Calculated properties

| Formula | Symmetry | System | Theory | Result |
|---|---|---|---|---|
| InAl$_3$AsSb$_3$ | Pmm2 | - | PET-MAD-S 1.6 (machine-learned potential) | formation enthalpy -0.30 eV atom⁻¹ |
| Cd$_2$As$_3$I | C2/c | - | r²SCAN+rVV10 | bandgap pressure coefficient α$_P$ 17.4 meV/GPa; calculated slope of E$_g$ versus the natural logarithm of volume -0.77 eV; calculated slope of the minimum direct gap vs. ln(V/V$_0$) -0.66 eV; bulk modulus B 44.5 GPa |
| CuTaNbTe$_4$ | Pm | - | r2SCAN meta-GGA | average interband ε₂ between 800 and 2500 nm 16 |
| (11$\bar{2}$0) HgZn$_2$S$_3$ surface | P3m1 | 7.8 Å film | DFT (PBEsol) | calculated direct gap E$_g$,dir 1.633 eV |
| BaRh$_2$GeAs | Fmm2 | - | r²SCAN+SOC | cell volume per atom 21.6 A^3/atom |
| Fe$_4$Ir$_2$GaSi | P$\bar{4}$m2 | - | r2SCAN meta-GGA | Ga 4p orbital occupancy per atom 2.7; gallium 4p band centre (filled states only, Fermi level at zero) -4.43 eV; Si 3p orbital occupancy per atom 3.0; silicon 3p band centre (filled states only, Fermi level at zero) -5.15 eV |
| BaSrOTe | P4/nmm | - | r2SCAN meta-GGA | calculated band-gap energy 2.04 eV |
| Fe$_2$IrCu | Cmmm | Mössbauer hyperfine parameters of 193Ir | r2SCAN meta-GGA | chemical isomer shift of Ir relative to iridium metal 0.90 mm/s |